Simulation summary

According to PBEsol, YSbSe (I4/mmm) has a unit cell volume of 295.0 Å³ and a number of atoms in the cell of 12.
At the SCAN level, SrO2 (I4/mmm) shows a unit cell volume of 82.62 Å³ and a number of formula units Z of 2.
At the SevenNet-0 (machine-learned potential) level, Nb6PtPd (P4/mmm) shows a unit cell volume of 140.3 Å³ and a number of formula units Z of 1.
According to rigid-ion Morse (force field), cubic Ba6 O8 Zr1 (Fm3̄m) has a unit cell volume of 1265 Å³, a number of atoms in the cell of 60 and a volume per atom of 21.08 Å³.
According to r2SCAN, Bi2O2BrCl3 (Cm) has a unit cell volume of 365.6 Å³ and a number of formula units Z of 2.
According to PBE+U, Mn6InO8 (R-3m) has a unit cell volume (hexagonal axes, 45 atoms) of 686.2 Å³.
At the r2SCAN+rVV10 level, Sc2Zr3N4 (C2/m) shows a unit cell volume of 236.0 Å³ and a number of formula units Z of 2.
At the r2SCAN level, orthorhombic ordered SiZr₀.₅Ti₀.₅O₄ (Imm2) shows a unit cell volume of 232.7 Å³ and a number of atoms in the cell of 24.
According to AM05, InB3Sb2As2 (Amm2) has a unit cell volume (Z = 2) of 313.2 Å³ and a volume per atom of 19.57 Å³.
At the r2SCAN level, rhombohedral F6 Mn1 Pd1 (R3̄) shows a unit cell volume (hexagonal axes) of 291.8 Å³ and a number of atoms in the cell of 24.
At the PBEsol level, K2BiNbO6 (Pmm2) shows a unit cell volume of 137.7 Å³ and a number of formula units Z of 1.
At the EAM (force field) level, trigonal Ta1 W2 (P3̄m1) shows a unit cell volume (3 atoms) of 49.42 Å³ and a volume per atom of 16.47 Å³.
At the PBEsol level, cubic GeSe shows a unit cell volume (Z = 4) of 171.8 Å³.
At the PBEsol level, Ti4V2Co5Ir (Cm) shows a unit cell volume (Z = 2) of 306.5 Å³.
At the LDA level, Rb3O4F (I4/mmm) shows a unit cell volume of 295.7 Å³ and a number of formula units Z of 2.
At the EAM (force field) level, cubic Ag1 Au1 Mg1 Ti1 (F4̄3m) shows a unit cell volume (16 atoms) of 294.0 Å³ and a volume per atom of 18.38 Å³.
At the r2SCAN level, hexagonal Ge1 Pd3 (P6₃/mmc) shows a unit cell volume of 118.2 Å³ and a number of formula units Z of 2.
According to r2SCAN, tetragonal H8 Zr5 (I4/m) has a unit cell volume of 272.2 Å³ and a number of formula units Z of 2.
At the PBEsol level, orthorhombic Al1 Cu1 Mg1 (Imma) shows a unit cell volume (Z = 4) of 185.9 Å³.
At the r2SCAN level, monoclinic Cd5 S5 Se1 Zn1 (Cm) shows a unit cell volume of 598.6 Å³ and a number of atoms in the cell of 24.
At the r2SCAN+rVV10 level, Na3Sc3Zr2Se10 (C2/m) shows a unit cell volume (Z = 2) of 893.5 Å³.
According to PET-MAD-S 1.6+D3(BJ) (machine-learned potential), Sn3SSe5 (P31m) has a unit cell volume (9 atoms) of 229.9 Å³.
At the rigid-ion Morse (force field) level, MnO (R3m) (remark: doubtful: it relaxed to a cell whose proportions differ from the given one's by over 8%) shows a unit cell volume (hexagonal axes, 6 atoms) of 83.90 Å³.
According to RPBE, orthorhombic ordered Zr₀.₅Hf₀.₅Si (Pmmm) has a unit cell volume (4 atoms) of 73.72 Å³.
At the OFR2 level, tetragonal F4 H2 K1 Rb1 (I422) shows a unit cell volume of 225.4 Å³, a number of formula units Z of 2 and a volume per atom of 14.09 Å³.
According to PET-MAD-S 1.6 (machine-learned potential), trigonal Au1 Bi2 Pt3 Sn2 (P3m1) has a unit cell volume of 179.3 Å³, a number of formula units Z of 1 and a volume per atom of 22.41 Å³.
According to r2SCAN+rVV10, monoclinic Bi6 Cl5 Cu1 S19 Zr6 (P2₁/m) has a unit cell volume of 1786 Å³ and a number of atoms in the cell of 74.
According to PET-OMat-S (machine-learned potential), rhombohedral K1 S2 V1 (R3m) has a unit cell volume (hexagonal axes, Z = 3) of 250.7 Å³ and a volume per atom of 20.89 Å³.
At the PBE+D3(BJ) level, trigonal Ga1 Se1 Te1 Tl1 (P3m1) shows a unit cell volume (8 atoms) of 240.8 Å³.
According to r2SCAN, α-NaOH has a unit cell volume (12 atoms) of 126.8 Å³ and a volume per atom of 10.57 Å³.
According to CHGNet 0.3.0 (machine-learned potential), CdZnO2 (P4/mmm) has a unit cell volume (4 atoms) of 48.24 Å³.
According to r2SCAN, 4H-Ge (P6₃/mmc) has a unit cell volume of 183.0 Å³ and a number of atoms in the cell of 8.